At the DFT (r2SCAN) level, Rh4WMg3 (space group P4/mmm) shows an unscreened Drude plasma energy of 5.03 eV, a minimum principal-axis bare plasma energy ħω_p,min of 2.84 eV, an energy of the lowest plasmon mode of 13.86 eV, a plasmonic quality factor −ε1/ε2 at 633 nm of 0.37, a total solar absorptance of an opaque surface of 36 % and a luminous transmittance of a 10 nm thick film of 27 %.

At the DFT (r2SCAN) level, Ru3TaP2 (space group Pmc2_1) shows an unscreened Drude plasma energy of 2.00 eV, a minimum principal-axis bare plasma energy ħω_p,min of 1.28 eV, a total solar absorptance of an opaque surface of 45 %, a luminous transmittance of a 10 nm thick film of 15 %, a hyperbolic window width of 0.00 eV and an average imaginary part of the interband relative permittivity (800–2500 nm) of 27.

At the r2SCAN+rVV10 level, BaSr2SnN (space group P4/mmm) shows an unscreened Drude plasma energy of 3.00 eV, a minimum principal-axis bare plasma energy ħω_p,min of 2.67 eV, an energy of the lowest plasmon mode of 1.41 eV, an extent of the optically clear region above the plasmon energy of 0.00 eV, a total solar absorptance of an opaque surface of 65 % and a luminous transmittance of a 10 nm thick film of 57 %.

According to DFT (r2SCAN), Hf4C2BiAs (space group P-6m2) has an unscreened Drude plasma energy of 4.23 eV, a minimum principal-axis bare plasma energy ħω_p,min of 1.91 eV, an energy of the lowest plasmon mode of 7.75 eV, a plasmonic quality factor −ε1/ε2 at 633 nm of 0.18, a total solar absorptance of an opaque surface of 42 % and a luminous transmittance of a 10 nm thick film of 31 %.

According to DFT (r2SCAN), Li15Si4 (space group I-43d) has an unscreened Drude plasma energy of 1.70 eV, an energy of the lowest plasmon mode of 12.50 eV, a total solar absorptance of an opaque surface of 58 %, a luminous transmittance of a 10 nm thick film of 34 % and an average imaginary part of the interband relative permittivity (800–2500 nm) of 13.

At the DFT (r2SCAN) level, Al3TiN4 (space group Pm-3m) shows an unscreened Drude plasma energy of 4.58 eV, an energy of the lowest plasmon mode of 1.87 eV, an extent of the optically clear region above the plasmon energy of 2.02 eV, a total solar absorptance of an opaque surface of 48 %, a luminous transmittance of a 10 nm thick film of 97 % and an average imaginary part of the interband relative permittivity (800–2500 nm) of 0.09.

According to DFT (r2SCAN), Sc2AgC (space group R-3m) has an unscreened Drude plasma energy of 3.44 eV, a minimum principal-axis bare plasma energy ħω_p,min of 2.42 eV, an energy of the lowest plasmon mode of 7.32 eV, a total solar absorptance of an opaque surface of 52 %, a luminous transmittance of a 10 nm thick film of 34 % and a hyperbolic window width of 0.00 eV.

At the DFT (r2SCAN) level, GaNi4Y (space group Cmmm) shows an unscreened Drude plasma energy of 4.02 eV, a minimum principal-axis bare plasma energy ħω_p,min of 3.69 eV, an energy of the lowest plasmon mode of 14.44 eV, a plasmonic quality factor −ε1/ε2 at 633 nm of 0.36, a total solar absorptance of an opaque surface of 34 % and a luminous transmittance of a 10 nm thick film of 25 %.